DFT results

crystal, symmetry, theory, molar heat capacity at constant volume at 50 K [J/(mol K)], molar heat capacity at constant volume at 100 K [J/(mol K)], molar heat capacity at constant volume at 200 K [J/(mol K)], molar heat capacity at constant volume at 298 K [J/(mol K)], molar heat capacity at constant volume at 600 K [J/(mol K)], molar heat capacity at constant volume at 1000 K [J/(mol K)]
SnV3O8, P1, r2SCAN+U, 16, 66, 163, 218, 274, 289
CuSbS3, R-3, r2SCAN+rVV10, 28.0, 63.5, 101.0, 113.0, 121.5, 123.5